First-principles data

Formula  Symmetry  Method  Result
CaAg2  Fd-3m  DFT (r2SCAN)  cell volume V (24 atoms) 530.6 Å³; volume per atom 22.11 Å³
Sc3In2N5  I4/mmm, tetragonal  PET-OMat-S (machine-learned potential)  cell volume V 243.0 Å³; number of formula units Z 2
Mg14AlSb  P-6m2  SevenNet-l3i5 (machine-learned potential)  cell volume V 360.5 Å³; number of atoms in the cell 16; volume per atom 22.53 Å³
Ti2H3Se  P-3m1, trigonal  DFT (r2SCAN)  cell volume V (12 atoms) 130.3 Å³
GeSn3  Pmmn, orthorhombic  MACE-MPA-0 (machine-learned potential)  cell volume V 259.5 Å³; number of atoms in the cell 8; volume per atom 32.44 Å³
SrZrAs2O8  C2/m, monoclinic  DFT (LDA)  cell volume V 343.2 Å³; number of formula units Z 2; volume per atom 14.30 Å³
Al2PbZrO6  R3, rhombohedral  SevenNet-l3i5+D3(BJ) (machine-learned potential)  cell volume V (hexagonal axes) 326.2 Å³; number of formula units Z 3
CoNiAl2  P4/mmm, tetragonal  DFT (r2SCAN)  cell volume V (Z = 1) 46.02 Å³; volume per atom 11.51 Å³
PtNi2  Cmcm  PET-OMat-S (machine-learned potential)  cell volume V (12 atoms) 150.2 Å³
HfFeAl  Amm2, orthorhombic  DFT (r2SCAN)  cell volume V 375.8 Å³; number of formula units Z 8; volume per atom 15.66 Å³
Ta6CN2  C2/m, monoclinic  PET-OMat-S (machine-learned potential)  cell volume V (18 atoms) 245.8 Å³
La3RuSn  Pm-3m, cubic  DFT-PBEsol  cell volume V (5 atoms) 154.4 Å³; volume per atom 30.87 Å³